Computed values

## Si11As4 (P-3m1)
r2SCAN results
unit cell volume: 666.6 Å³
number of atoms in the cell: 30

## LaEuGa3O7 (Cmm2)
r2SCAN results
cell volume: 687.4 Å³
number of atoms in the cell: 48

## MnIrCoGe (#216)
PBEsol results
conventional cell volume: 203.4 Å³
number of atoms in the cell: 16

## La5Sb4P (#194)
r2SCAN+rVV10 results
volume of the conventional unit cell: 671.0 Å³
number of formula units Z: 2

## Ag4TeO5 (#87)
r2SCAN results
conventional cell volume (Z = 2): 274.6 Å³
volume per atom: 13.73 Å³

## TaSn3Se8 (#10)
r2SCAN+D3(BJ) results
conventional cell volume (Z = 1): 309.7 Å³
volume per atom: 25.81 Å³

## PdNiInSn (#99)
r2SCAN results
unit-cell volume: 70.77 Å³
number of formula units Z: 1

## YZr5Al4 (#123)
PBEsol results
volume of the unit cell (Z = 1): 201.0 Å³
volume per atom: 20.10 Å³

## KLiTa2O6 (#38)
PBE results
unit cell volume: 257.3 Å³
number of formula units Z: 2

## MoPt2Al (#123)
MACE-MPA-0 (machine-learned potential) results
unit-cell volume: 59.02 Å³
number of formula units Z: 1

## Ni3AuSn2 (#156)
PBEsol results
unit cell volume: 195.1 Å³
number of formula units Z: 2

## IrCo2PtSi4 (#6)
PBEsol results
conventional cell volume: 103.9 Å³
number of atoms in the cell: 8
volume per atom: 12.98 Å³

## TaNiSi (#62)
r2SCAN results
cell volume (Z = 4): 158.9 Å³
volume per atom: 13.24 Å³

## Y6PdPtAg4 (#139)
BEEF-vdW results
unit cell volume: 566.0 Å³
number of atoms in the cell: 24
volume per atom: 23.58 Å³

## L1₁-ordered PtCu
PBEsol results
cell volume V (hexagonal axes): 80.40 Å³
number of atoms in the cell: 6
volume per atom: 13.40 Å³

## Y2Pd12BiP (I4/mmm)
SevenNet-0 (machine-learned potential) results
unit cell volume (32 atoms): 550.6 Å³
volume per atom: 17.21 Å³

## ordered MnSe0.75S0.25 (#215)
PBEsol results
remark: not the ground state
unit-cell volume: 187.6 Å³
number of atoms in the cell: 8

## BaPdRhGe2 (#5)
PBEsol results
volume of the unit cell: 627.4 Å³
number of atoms in the cell: 30
volume per atom: 20.91 Å³

## BaMgVF6 (#66)
r2SCAN+U results
volume of the conventional unit cell: 532.1 Å³
number of atoms in the cell: 36

## Sr5Ti2N6 (#15)
r2SCAN results
volume of the unit cell (52 atoms): 961.0 Å³

## Fr3YF6 (#87)
r2SCAN results
unit-cell volume (20 atoms): 496.2 Å³

## Fe4Co5 (#139)
r2SCAN results
volume of the conventional unit cell: 204.5 Å³
number of formula units Z: 2

## Ca2Pd2Mg (#71)
PBEsol results
conventional cell volume: 220.5 Å³
number of atoms in the cell: 10

## LaGe3 (#166)
r2SCAN results
unit cell volume (hexagonal axes): 790.6 Å³
number of formula units Z: 9

## BaClBr (#129)
PET-OMAD-S (machine-learned potential) results
unit cell volume (Z = 2): 186.0 Å³

## SrCu3P2 (#12)
r2SCAN results
cell volume: 385.7 Å³
number of formula units Z: 4

## YCd2Al2 (I4/mmm)
PBEsol results
volume of the unit cell: 211.0 Å³
number of atoms in the cell: 10
volume per atom: 21.10 Å³

## SrCa2Br6 (Pbcn)
r2SCAN+rVV10 results
cell volume: 1203 Å³
number of atoms in the cell: 36

## EuYSi2O7 (#5)
r2SCAN results
volume of the conventional unit cell: 293.0 Å³
number of atoms in the cell: 22
volume per atom: 13.32 Å³

## PaC (Pmm2)
r2SCAN+rVV10 results
cell volume V (20 atoms): 364.8 Å³

## CuInSiGeO6 (#146)
SevenNet-0 (machine-learned potential) results
unit cell volume (hexagonal axes, 30 atoms): 298.6 Å³

## TiPdSb (#189)
r2SCAN results
cell volume: 166.3 Å³
number of atoms in the cell: 9
volume per atom: 18.48 Å³